Computed values

At the DFT (LDA) level, Lu2IrNi3 (R-3m) shows a unit cell volume (hexagonal axes) of 260.0 Å³ and a number of atoms in the cell of 18.
At the DFT-PBEsol level, Sr2PdNiAs4 (Amm2) shows a unit cell volume of 327.2 Å³ and a number of formula units Z of 2.
At the DFT-HSE06 level, PdAu6Sn (I4/mmm) shows a unit cell volume of 282.3 Å³ and a number of atoms in the cell of 16.
According to r2SCAN+rVV10, CsSb2 (C2/m) has a cell volume V (Z = 4) of 516.1 Å³.